With r²SCAN, we obtain for Ti2C (Pbcn) a permittivity at 633 nm (ε1) of 1.6 and a permittivity at 633 nm (ε2) of 13. With r2SCAN + SOC, we obtain for orthorhombic NbV5Mn6 (Cmmm) an orbital moments (spins along b, Nb) of -0.022 μB and an orbital moments (spins along c, Nb) of -0.021 μB.